Calculated properties

crystal, space group, system, measured, functional, remark, result
CoMnPa2O8, I-4, -, -, r2SCAN+U, -, valence-band hole effective mass within the ab plane 2.1 m_0; effective mass of holes in the c direction 2.6 m_0
KNaZnO2, C2/c, -, -, r2SCAN meta-GGA, -, average second-order on-site IFC of K atoms 39 N/m; average second-order on-site IFC of Na atoms 83 N/m; average second-order on-site IFC of Zn atoms 174 N/m; average second-order on-site IFC of O atoms 134 N/m
In2MoO6, P42/mnm, vanadium on the In site, -, HSE06 hybrid DFT, further charges may be stable, double donor level (+2/+1) above Ev 2.27 eV; double donor level (+2/+1) below Ec 0.04 eV
AuGaI4, I-4, -, -, r2SCAN shifted to the HSE06 gap with spin–orbit coupling, -, "calculated energy difference ΔE (absorption onset minus band gap) 0.02 eV; threshold energy for direct absorption of 10 per micrometer 3.07 eV; linear absorption coefficient (direct transitions, 589 nm) 0.00 per μm; ideal solar cell efficiency η (thickness L = 0.5 μm, direct absorption) 9.9 %"
GST-124 (GeSb2Te4), I-4m2, -, GeSb2Te4 (phase not stated): formation enthalpy -92 kJ/mol, optB88-vdW, -, enthalpy of formation 0.01 eV per atom
I-4 BAsO4(100) on Fd-3m Ge(110), -, -, -, r2SCAN+rVV10, -, W_sep 0.597 J/m²; closest atomic contact across the interface 1.79 Å; interface dipole 1.01 eV
Zn2SnGeP4, I-4, -, -, r2SCAN meta-GGA, -, shear modulus μ 49 GPa; elastic modulus (E) 121 GPa
Sc2AgGa3, Pmm2, -, -, r2SCAN meta-GGA, -, C44 63.0 GPa; C55 58.2 GPa; C66 62.5 GPa
Pd3Pb2Se2, R-3m, -, -, r2SCAN meta-GGA, -, plasma frequency 2.08 eV; Fermi-surface rms average of vF 2.96 ×10⁵ m/s; ρλ 41.9 ×10⁻¹⁶ Ω m²; lowest Drude plasma frequency 2.05 eV; maximum plasma frequency 2.16 eV; ρλ product along the best axis 36.7 ×10⁻¹⁶ Ω m²
α-tin(II) oxide, P4/nmm, "point defect Sb_{Sn}, optimal growth conditions for forming the defect", -, r2SCAN+rVV10 with HSE06 band edges, further charges may be stable, "E_f(q = 0, EF = E_VBM) 0.98 eV"
Y6GaAs2, P-62m, -, -, r2SCAN+rVV10, -, d ln M/d ln V 0.39; bulk modulus −V(∂P/∂V) 68.3 GPa
MnNi4Cu, P21/m, -, -, r2SCAN meta-GGA, -, saturation magnetic polarisation Js 1.08 T; P(EF) -53 %
K6SBr2Cl2, C2/m, -, -, r2SCAN+rVV10, -, enthalpy of formation -1.83 eV per atom
SeBr3Cl, Pmn21, -, -, r2SCAN+rVV10, -, enthalpy of formation -0.20 eV per atom
HfTi2AgN, P4/mmm, -, -, r2SCAN meta-GGA, -, calculated band gap in the presence of spin-orbit coupling 0.00 eV
36H-carborundum, -, -, "SiC (phase not stated): shear modulus 168 GPa (298 K); SiC (α (hexagonal), P63mc): Young's modulus 440 GPa", r2SCAN meta-GGA, -, shear modulus μ 203 GPa; elastic modulus (E) 469 GPa